DFT (r2SCAN) run on ZnP2 in #92 finished: volume of the conventional unit cell = 471.8 Å³, number of formula units Z = 8
DFT (PBE) run on Fe2Cu9Bi2Sb in #38 finished: unit cell volume = 437.6 Å³, number of atoms in the cell = 28, volume per atom = 15.63 Å³
DFT (r2SCAN) run on Ca4Rh3Cu3Ga2 in #166 finished: cell volume V (hexagonal axes) = 641.9 Å³, number of formula units Z = 3
DFT (PBE) run on GaBAsSb in #25 finished: unit cell volume (Z = 1) = 84.34 Å³
DFT (LDA) run on NiCuAl2 in #160 finished: unit-cell volume (hexagonal axes, Z = 3) = 151.3 Å³
DFT (PBEsol) run on Zn2OCl2 in #70 finished: cell volume V (Z = 8) = 665.8 Å³, volume per atom = 16.64 Å³
r²SCAN+D3 run on KAg2SbS3 in #2 finished: unit cell volume (28 atoms) = 677.0 Å³, volume per atom = 24.18 Å³
DFT (LDA) run on Ga2AlNAs2 in #8 finished: unit cell volume = 213.3 Å³, number of formula units Z = 2, volume per atom = 17.78 Å³